First-principles data

* cubic EuCu₃Mn₄O₁₂ (Im3̄): r2SCAN+U μ_0M 0.22 T, spin polarization at E_F -12 %